DFT results

With DFT (PBEsol), we obtain for Y2Sc2InN5 (C2) a hole effective mass (harmonic mean over directions) of 0.431 m_e, a median of the energy distribution of optical transitions of 4.606 eV and a ΔE vs. Imm2 order of -5.816 meV per atom.